crystal, symmetry, case, functional, remark, result, experiment
RhAuSn4 intermetallic, "Pbam, orthorhombic", -, r2SCAN meta-GGA, -, Sn 5p electron count per atom (filled states) 2.5; normalized first moment of the occupied Sn 5p projected density of states about EF -3.55 eV, -
Ba4Mg3Al intermetallic, "P4/mmm, tetragonal", -, r2SCAN meta-GGA, -, imaginary part of the dielectric constant due to interband transitions at 0.5 eV 60; imaginary part of the dielectric constant due to interband transitions at 0.75 eV 43; imaginary part of the dielectric constant due to interband transitions at 1 eV 19; imaginary part of the dielectric constant due to interband transitions at 1.25 eV 14; imaginary part of the dielectric constant due to interband transitions at 1.5 eV 12; imaginary part of the dielectric constant due to interband transitions at 2 eV 14, -
Cu2HfSe3 (copper hafnium selenide), "C2/m, monoclinic", "interstitial copper, under the most favorable growth conditions for the defect", r2SCAN with HSE06 band edges, -, formation energy in the +1 charge state with the Fermi level at the valence band maximum -0.07 eV; formation energy in the 0 charge state with the Fermi level at the valence band maximum 1.14 eV, -
Na4TaNb3N8 (sodium tantalum niobium nitride), "R-3m, rhombohedral", -, r2SCAN meta-GGA, -, electron DOS effective mass 1.2 m0; conduction-band effective DOS at 300 K 3.5e+19 cm⁻³; splitting between the lowest and second-lowest conduction bands 0.00 eV; mh 0.41 m0; density of states effective mass of holes 1.5 m0; Nv at 300 K 4.4e+19 cm⁻³, -
C20H36N4O10, P-1, -, r2SCAN+rVV10, -, C44 9.9 GPa; C55 19.1 GPa; C66 18.0 GPa; C14 8.6 GPa; C15 -15.4 GPa; C16 -14.8 GPa, -
Ca3Se2S, P-3m1, at 600 K, r2SCAN+rVV10, -, third- to second-order force ratio F3/F2 in percent at classical thermal displacements 25; four-phonon share of heat-carrying phonon scattering in per cent 16; coherence contribution to lattice thermal conductivity in percent 5, -
Cu2ZnSnS4, I-4, -, r2SCAN meta-GGA, -, temperature coefficient of the valence band edge at 300 K (fixed lattice) -0.04 meV/K; zero-point shift ΔE_VBM without lattice expansion 11 meV; VB edge energy shift ΔEv at 300 K excluding lattice expansion -2 meV, -
EuB6 (europium boride), "Pm-3m, cubic", "(110)-oriented surface, terminated by EuB2 over 2 B and, on the other side, terminated by 2 B over 2 B", r2SCAN meta-GGA, -, "average surface energy of the two slab faces 2.63 J/m²; average of the principal surface stresses (mean of both faces, tension positive) 0.8 N/m", -
LaNiRuSi2 (lanthanum nickel ruthenium silicide), "I-4m2, tetragonal", -, r2SCAN meta-GGA, -, ρ × λ (worst axis) 20.3 ×10⁻¹⁶ Ω m², -
Ag2BeSnSe4 (silver beryllium tin selenide), "I-42m, tetragonal", -, r2SCAN+rVV10, -, B0 59 GPa, -
Mg4Rh2CuAu, R-3m, -, r2SCAN meta-GGA, elastically unstable, theoretical density 7.63 g/cm3, -
Lu2O3, R-3c, "temperature: 300, mass of: Lu, mass: 45.0", "Boltzmann equation in r2SCAN, with Lu's mass set to 45", -, "orientation-averaged phonon thermal conductivity at 300 K from the Boltzmann transport equation using r²SCAN and a modified mass for one element 17.02 W/(m K); largest principal value of the r2SCAN BTE lattice thermal conductivity tensor at 300 K with the mass of one element artificially altered 17.50 W/(m K); lattice thermal conductivity along the least conductive direction at 300 K (BTE, r2SCAN, one element's atomic mass modified) 16.06 W/(m K); κ_lat anisotropy ratio (max/min) at 300 K from the r2SCAN phonon BTE with mass substitution on a single element 1.09; r2SCAN BTE isotope-pure κph at T = 300 K, averaged over directions, with one element assigned a different mass 17.03 W/(m K); mean fractional linewidth ⟨Γ/ω⟩ at T = 300 K from the phonon BTE (r2SCAN, one element assigned a different mass) 1.18 %", -
Sc4Fe3CuSn4 intermetallic, "Pm, monoclinic", -, r2SCAN meta-GGA, -, calculated energy band gap 0.00 eV, -
Li2CuH3 (lithium copper hydride), "C2/c, monoclinic", -, r2SCAN shifted to the HSE06 gap, -, "E_onset (direct absorption, α = 1/μm) 3.09 eV; calculated excess of the optical onset over the energy gap 0.32 eV; E_onset (direct absorption, α = 10/μm) 3.39 eV; absorption coefficient at 589 nm from direct transitions 0.00 per μm; ideal solar cell efficiency η (thickness L = 0.5 μm, direct absorption) 3.1 %", -
alpha-Mg3Sb2, -, "(0001)-oriented surface, terminated by Mg over Sb, from the bulk band edges", HSE06 hybrid DFT, -, surface ionisation energy 3.56 eV, Mg3Sb2 (P-3m1): surface ionisation energy 3.8 eV (photoemission threshold)
HoRhGe (holmium rhodium germanide), "Pnma, orthorhombic", -, r2SCAN meta-GGA, -, bare plasma frequency ωpl 3.11 eV; rms Fermi velocity ⟨v_F²⟩^(1/2) 4.24 ×10⁵ m/s; interconnect figure of merit ρλ 22.5 ×10⁻¹⁶ Ω m²; lowest free-carrier plasma energy 2.68 eV; maximum plasma frequency 3.58 eV; ρλ product along the best axis 16.4 ×10⁻¹⁶ Ω m², -